Calculated properties

La3Zn8 (Immm) by DFT-r2SCAN -> energy above the convex hull 27 meV per atom, energy of cohesion 2.50 eV/atom, density of states at the Fermi level 0.76 per eV per atom, bare Sommerfeld coefficient 19.8 mJ/(mol K²), theoretical density 6.54 g/cm³